DFT results

Within r2SCAN meta-GGA, orthorhombic SrIrGa3 in Cmcm is found to have a R(450 nm) of 50 %, a R(550 nm) of 58 %, a R(633 nm) of 61 % and a R(650 nm) of 60 %. tetragonal ordered Mg0.2Cd0.8O in I4/m (+2% biaxial strain in the (100) plane) was studied in r2SCAN meta-GGA, where its wavenumber of the lowest-lying optical phonon at the Brillouin zone centre (negative if imaginary) equals -80.32 cm⁻¹. Within r²SCAN+SOC, conduction electrons in monoclinic CaZrGe2O7 in C2 is found to have a peak relaxation-time-normalized power factor at room temperature of 2.9 ×10¹⁰ W/(m K² s), a peak relaxation-time-normalized power factor at 600 K of 7.8 ×10¹⁰ W/(m K² s) and a peak relaxation-time-normalized power factor at 900 K of 14 ×10¹⁰ W/(m K² s). Within r2SCAN meta-GGA, tetragonal YPd5Ge in P4/mmm is found to have an electronic DOS at the Fermi energy of 0.14 per eV per atom.